r2SCAN meta-GGA gives Ca2IrPtGe4 in Amm2 a L* value of 72, an a* (CIELAB colour) of 0.00, a CIELAB b* (+ yellow, − blue) of 2 and a chroma (C*ab) of 2.

HSE06 hybrid DFT gives SbGa3P2As2 in P3m1 (at 4 GPa) a minimum optical phonon frequency ω_min at the Γ point (imaginary modes negative) of -35.25 cm-1.

HSE06, on the structure from r²SCAN predicts that SrV4O9 in P4/n has an electronic dielectric constant of 3.51.

r²SCAN shifted to the HSE06 gap predicts that BaSr2WN4 in Pbca has a RI at 589 nm (along a) of 2.33, a nb(589 nm) of 2.38 and a RI at 589 nm (along c) of 2.39.

r2SCAN meta-GGA gives Rb2LaMg3F12 in R-3m a magnetic moment of 0.06 Bohr magnetons per atom.

HSE06 hybrid DFT predicts that C10H14N2O6S2 in P21/c has a calculated energy band gap of 3.74 eV.

r²SCAN + spin-orbit coupling predicts that electrons in Li2GeF6 in P42/mnm has a S (300 K, doping 1e+18 cm⁻³) of -471 μV/K, a S (300 K, doping 1e+19 cm⁻³) of -276 μV/K, a S (300 K, doping 1e+20 cm⁻³) of -107 μV/K and a S (300 K, doping 1e+21 cm⁻³) of -26 μV/K.

HSE06+BSE gives SrBi2SnO6 in R3 a ground-state direct-exciton binding energy of 0.465 eV, an energy of the lowest optically active exciton of 3.792 eV and a BSE refractive index at 589 nm of 2.492.

r2SCAN meta-GGA predicts that a Mg3V2Al18(1 1 1) slab in Fd-3m (top layer Mg, then 3 Al and, on the other side, top layer 3 Al, then 3 Al and 6 Al) has a surface energy γ̄ (mean of top and bottom surfaces) of 1.10 J/m2 and an average of the principal surface stresses (mean of both faces, tension positive) of 2.2 N/m.

r2SCAN meta-GGA gives CaIrTeO6 in P-31c (remark: without LO-TO splitting) a highest Γ-point phonon frequency of 688 cm-1.

r2SCAN meta-GGA predicts that Sc4GeSbTe2 in P2/m has an unscreened Drude plasma energy of 3.24 eV, a minimum Drude plasma frequency over polarization directions of 3.06 eV, a lowest plasmon energy of 0.74 eV, a width of the transparent window on the high-energy side of the plasmon of 0.00 eV, an absorptance averaged over the solar spectrum in the opaque limit of 60 % and a fraction of daylight transmitted by a 10-nm-thick film of 36 %.

r2SCAN meta-GGA gives Pd4AgBi in C2/m an imaginary part of the interband dielectric function at 3 eV of 11 and an imaginary part of the interband dielectric function at 5 eV of 6.4.